Computed values

Crystal & Space group & Theory & Result \\
\hline
NbTa$_{2}$P & Cmcm, orthorhombic & r²SCAN & imaginary part of the interband dielectric function at 0.5 eV 96; imaginary part of the interband dielectric function at 0.75 eV 62; imaginary part of the interband dielectric function at 1 eV 38; imaginary part of the interband dielectric function at 1.25 eV 31; imaginary part of the interband dielectric function at 1.5 eV 27; imaginary part of the interband dielectric function at 2 eV 23 \\
Bi$_{2}$InPd$_{7}$As$_{2}$ & C2/m, monoclinic & r²SCAN & imaginary part of the interband dielectric function at 0.5 eV 62; imaginary part of the interband dielectric function at 0.75 eV 51; imaginary part of the interband dielectric function at 1 eV 53; imaginary part of the interband dielectric function at 1.25 eV 55; imaginary part of the interband dielectric function at 1.5 eV 38; imaginary part of the interband dielectric function at 2 eV 21 \\
SnCu$_{4}$Y & F$\bar{4}$3m, cubic & r²SCAN & imaginary part of the interband dielectric function at 3 eV 12; imaginary part of the interband dielectric function at 5 eV 9.2 \\
Mg4In5Ga & P4/mmm & r²SCAN & imaginary part of the interband dielectric function at 0.5 eV 126; imaginary part of the interband dielectric function at 0.75 eV 57; imaginary part of the interband dielectric function at 1 eV 57; imaginary part of the interband dielectric function at 1.25 eV 42; imaginary part of the interband dielectric function at 1.5 eV 42; imaginary part of the interband dielectric function at 2 eV 19 \\
SnAuCa$_{2}$ & P4/mmm, tetragonal & r²SCAN & imaginary part of the interband dielectric function at 3 eV 7.4; imaginary part of the interband dielectric function at 5 eV 4.3 \\
ErIr3B2 & P6/mmm & r²SCAN & imaginary part of the interband dielectric function at 0.5 eV 60; imaginary part of the interband dielectric function at 0.75 eV 39; imaginary part of the interband dielectric function at 1 eV 24; imaginary part of the interband dielectric function at 1.25 eV 20; imaginary part of the interband dielectric function at 1.5 eV 19; imaginary part of the interband dielectric function at 2 eV 17 \\
Ga$_{4}$InCu$_{3}$Y$_{2}$ & P$\bar{4}$m2, tetragonal & r²SCAN & imaginary part of the interband dielectric function at 3 eV 13; imaginary part of the interband dielectric function at 5 eV 7.5 \\
Rh$_{5}$Y$_{2}$Sb$_{2}$ & P4/mmm, tetragonal & r²SCAN & imaginary part of the interband dielectric function at 3 eV 10; imaginary part of the interband dielectric function at 5 eV 7.5 \\
Ga$_{2}$Pd$_{2}$Mg$_{3}$ & R$\bar{3}$m, rhombohedral & r²SCAN & imaginary part of the interband dielectric function at 0.5 eV 31; imaginary part of the interband dielectric function at 0.75 eV 33; imaginary part of the interband dielectric function at 1 eV 21; imaginary part of the interband dielectric function at 1.25 eV 19; imaginary part of the interband dielectric function at 1.5 eV 22; imaginary part of the interband dielectric function at 2 eV 16 \\
Nb$_{3}$Ta$_{3}$Ti & P2$_{1}$/m, monoclinic & r²SCAN & imaginary part of the interband dielectric function at 0.5 eV 134; imaginary part of the interband dielectric function at 0.75 eV 44; imaginary part of the interband dielectric function at 1 eV 22; imaginary part of the interband dielectric function at 1.25 eV 16; imaginary part of the interband dielectric function at 1.5 eV 13; imaginary part of the interband dielectric function at 2 eV 10 \\
Pt$_{2}$Hf$_{2}$Mg & P4/mbm, tetragonal & r²SCAN & imaginary part of the interband dielectric function at 0.5 eV 70; imaginary part of the interband dielectric function at 0.75 eV 65; imaginary part of the interband dielectric function at 1 eV 35; imaginary part of the interband dielectric function at 1.25 eV 29; imaginary part of the interband dielectric function at 1.5 eV 22; imaginary part of the interband dielectric function at 2 eV 15 \\
InAu$_{2}$Er$_{2}$ & P4/mbm, tetragonal & r²SCAN & imaginary part of the interband dielectric function at 3 eV 12; imaginary part of the interband dielectric function at 5 eV 5.1 \\
Ga$_{3}$PtY & I4mm, tetragonal & r²SCAN & imaginary part of the interband dielectric function at 0.5 eV 38; imaginary part of the interband dielectric function at 0.75 eV 50; imaginary part of the interband dielectric function at 1 eV 38; imaginary part of the interband dielectric function at 1.25 eV 25; imaginary part of the interband dielectric function at 1.5 eV 25; imaginary part of the interband dielectric function at 2 eV 23 \\
Au3SnBi2 & Cmcm & r²SCAN+rVV10 & imaginary part of the interband dielectric function at 3 eV 13; imaginary part of the interband dielectric function at 5 eV 5.3 \\
Rh$_{3}$Ru$_{3}$Ta$_{2}$ & Pmmm, orthorhombic & r²SCAN & imaginary part of the interband dielectric function at 0.5 eV 78; imaginary part of the interband dielectric function at 0.75 eV 43; imaginary part of the interband dielectric function at 1 eV 35; imaginary part of the interband dielectric function at 1.25 eV 34; imaginary part of the interband dielectric function at 1.5 eV 30; imaginary part of the interband dielectric function at 2 eV 29 \\
Sn$_{3}$Np & Pm$\bar{3}$m, cubic & r²SCAN & imaginary part of the interband dielectric function at 3 eV 14; imaginary part of the interband dielectric function at 5 eV 8.7 \\
Mo$_{3}$RbS$_{3}$ & P6$_{3}$/m, hexagonal & r²SCAN & imaginary part of the interband dielectric function at 3 eV 14; imaginary part of the interband dielectric function at 5 eV 7.6 \\
GaTi$_{3}$C & Cmcm, orthorhombic & r²SCAN & imaginary part of the interband dielectric function at 0.5 eV 30; imaginary part of the interband dielectric function at 0.75 eV 16; imaginary part of the interband dielectric function at 1 eV 14; imaginary part of the interband dielectric function at 1.25 eV 18; imaginary part of the interband dielectric function at 1.5 eV 20; imaginary part of the interband dielectric function at 2 eV 19 \\
Ba$_{6}$Se$_{3}$SCl$_{2}$ & C2/m, monoclinic & r²SCAN+rVV10 & imaginary part of the interband dielectric function at 3 eV 0.13; imaginary part of the interband dielectric function at 5 eV 3.4 \\
Mg2GaAl & P21/m & r²SCAN & imaginary part of the interband dielectric function at 0.5 eV 18; imaginary part of the interband dielectric function at 0.75 eV 9.5; imaginary part of the interband dielectric function at 1 eV 8.0; imaginary part of the interband dielectric function at 1.25 eV 8.6; imaginary part of the interband dielectric function at 1.5 eV 13; imaginary part of the interband dielectric function at 2 eV 44 \\
Sn$_{4}$CuPd & I4/mcm, tetragonal & r²SCAN & imaginary part of the interband dielectric function at 0.5 eV 133; imaginary part of the interband dielectric function at 0.75 eV 99; imaginary part of the interband dielectric function at 1 eV 66; imaginary part of the interband dielectric function at 1.25 eV 52; imaginary part of the interband dielectric function at 1.5 eV 43; imaginary part of the interband dielectric function at 2 eV 27 \\
BiAuPd$_{6}$Ba$_{2}$ & R$\bar{3}$, rhombohedral & r²SCAN & imaginary part of the interband dielectric function at 3 eV 8.7; imaginary part of the interband dielectric function at 5 eV 5.3 \\
Ta$_{4}$Sr$_{3}$O$_{12}$ & Im$\bar{3}$, cubic & r²SCAN & imaginary part of the interband dielectric function at 3 eV 0.14; imaginary part of the interband dielectric function at 5 eV 1.8 \\
InPd$_{2}$Si & P2$_{1}$/c, monoclinic & r²SCAN & imaginary part of the interband dielectric function at 0.5 eV 59; imaginary part of the interband dielectric function at 0.75 eV 43; imaginary part of the interband dielectric function at 1 eV 34; imaginary part of the interband dielectric function at 1.25 eV 29; imaginary part of the interband dielectric function at 1.5 eV 28; imaginary part of the interband dielectric function at 2 eV 21 \\